At the HSE06 hybrid DFT level, tetragonal HfRuN (P4/nmm, no. 129) shows a formation energy per atom of -1.11 eV/atom. According to r2SCAN+rVV10, trigonal RbLiTiCl6 (P312, no. 149) has a maximum chlorine nuclear quadrupole resonance (NQR) frequency of 8.51 MHz. At the r2SCAN meta-GGA level, Ti2N2S (P-3m1) shows a V/N of 12.1 Å³/atom. According to r2SCAN meta-GGA, Y2Pt4Ga3 (Cmce) has an ε_1 at 633 nm of -1.4 and an imaginary relative permittivity (2nk) at 633 nm of 17.